{"formula": "GdCo3O6", "sg": "#12", "xc": "HSE06", "calculated band gap [eV]": 4.1}
{"formula": "Sr4SiP4", "sg": "P-43n", "xc": "LAK", "calculated density [g cm⁻³]": 3.41, "formation energy ΔEcp relative to the most competing phases [meV/atom]": -63}
{"formula": "Rh3Zn2Sb", "sg": "#164", "xc": "r²SCAN", "heat of formation [eV atom⁻¹]": -0.5}
{"formula": "Cs2IrBr5", "sg": "#123", "xc": "PET-OMat-S (machine-learned potential)", "V/N [Å³/atom]": 40}